## Cu6Ga6Y (Immm)
DFT-r2SCAN results
field gradient Vzz (Y): -2.37 ×10²¹ V/m²
field gradient's asymmetry (Y): 0.14

## Y2SnTe (P4/mmm)
r2SCAN+rVV10 results
field gradient Vzz (Sn): -1.57 ×10²¹ V/m²
field gradient's asymmetry (Sn): 0.00
field gradient Vzz (Te): -5.09 ×10²¹ V/m²
field gradient's asymmetry (Te): 0.00

## LaIn2GaBr6 (R3)
r2SCAN+rVV10 results
field gradient Vzz (La): 3.45 ×10²¹ V/m²
field gradient's asymmetry (La): 0.00
quadrupole coupling size (La): 17.2 MHz
highest NQR line (La): 3.68 MHz
field gradient Vzz (Ga): 1.36 ×10²¹ V/m²
field gradient's asymmetry (Ga): 0.00

## CrFe2V5 (I4/mmm)
DFT-r2SCAN results
field gradient Vzz (Cr): 2.18 ×10²¹ V/m²
field gradient's asymmetry (Cr): 0.00
quadrupole coupling size (Cr): 7.89 MHz
highest NQR line (Cr): 3.95 MHz
field gradient Vzz (Fe): -3.05 ×10²¹ V/m²
field gradient's asymmetry (Fe): 0.00

## Cl4GaK (Pnma)
r2SCAN+rVV10 results
field gradient Vzz (K): -1.31 ×10²¹ V/m²
field gradient's asymmetry (K): 0.23
quadrupole coupling size (K): 1.91 MHz
highest NQR line (K): 0.964 MHz
field gradient Vzz (Ga): -0.69 ×10²¹ V/m²
field gradient's asymmetry (Ga): 0.02

## Ba3YScS6 (R-3c)
r2SCAN+rVV10 results
field gradient Vzz (Ba): 5.64 ×10²¹ V/m²
field gradient's asymmetry (Ba): 0.01
quadrupole coupling size (Ba): 32.2 MHz
highest NQR line (Ba): 16.1 MHz
field gradient Vzz (Y): -8.88 ×10²¹ V/m²
field gradient's asymmetry (Y): 0.00

## Fe2Ge2Th (I4/mmm)
DFT-r2SCAN results
field gradient Vzz (Ge): 8.88 ×10²¹ V/m²
field gradient's asymmetry (Ge): 0.21
quadrupole coupling size (Ge): 42.1 MHz
highest NQR line (Ge): 6.99 MHz

## InRh2Sn (I4/mmm)
DFT-r2SCAN results
field gradient Vzz (Rh): 1.63 ×10²¹ V/m²
field gradient's asymmetry (Rh): 0.00
field gradient Vzz (In): -4.69 ×10²¹ V/m²
field gradient's asymmetry (In): 0.00
quadrupole coupling size (In): 87.6 MHz
highest NQR line (In): 14.6 MHz

## Au6Ge3Sr2 (P-62m)
DFT-r2SCAN results
field gradient Vzz (Sr): 1.47 ×10²¹ V/m²
field gradient's asymmetry (Sr): 0.00
quadrupole coupling size (Sr): 10.9 MHz
highest NQR line (Sr): 1.81 MHz
field gradient Vzz (Ge): 1.53 ×10²¹ V/m²

## BrGd3O4 (Cmcm)
DFT-r2SCAN results
field gradient Vzz (Br): -7.29 ×10²¹ V/m²
field gradient's asymmetry (Br): 0.60
quadrupole coupling size (Br): 54.4 MHz
highest NQR line (Br): 28.8 MHz

## post-perovskite IrNaO3
DFT-r2SCAN results
field gradient Vzz (Na): 0.42 ×10²¹ V/m²
field gradient's asymmetry (Na): 0.15
quadrupole coupling size (Na): 1.05 MHz
highest NQR line (Na): 0.526 MHz

## Ge2Pd3Pt3 (Pmmm)
DFT-r2SCAN results
field gradient Vzz (Ge): -0.14 ×10²¹ V/m²
quadrupole coupling size (Ge): 0.661 MHz
highest NQR line (Ge): 0.109 MHz

## PtTa2V (P42/mmc)
DFT-r2SCAN results
field gradient Vzz (Ta): 13.2 ×10²¹ V/m²
field gradient's asymmetry (Ta): 0.86
quadrupole coupling size (Ta): 1013 MHz
highest NQR line (Ta): 200 MHz
field gradient's asymmetry (V): 0.00

## Fe2CoSnC (Cmmm)
DFT-r2SCAN results
field gradient Vzz (Fe): -8.55 ×10²¹ V/m²
field gradient's asymmetry (Fe): 0.24
field gradient Vzz (Co): -0.88 ×10²¹ V/m²
field gradient's asymmetry (Co): 0.75
quadrupole coupling size (Co): 8.91 MHz
highest NQR line (Co): 1.80 MHz

## FeGaHf2 (P4/mmm)
DFT-r2SCAN results
field gradient Vzz (Hf): 2.00 ×10²¹ V/m²
field gradient's asymmetry (Hf): 0.00
quadrupole coupling size (Hf): 163 MHz
highest NQR line (Hf): 35.0 MHz
field gradient Vzz (Fe): 1.42 ×10²¹ V/m²
field gradient's asymmetry (Fe): 0.00

## AgCuF6Ge (P-31c)
DFT-r2SCAN results
field gradient Vzz (Ge): 0.63 ×10²¹ V/m²
field gradient's asymmetry (Ge): 0.00
quadrupole coupling size (Ge): 3.00 MHz
highest NQR line (Ge): 0.500 MHz
field gradient Vzz (F): 12.9 ×10²¹ V/m²
field gradient's asymmetry (F): 0.42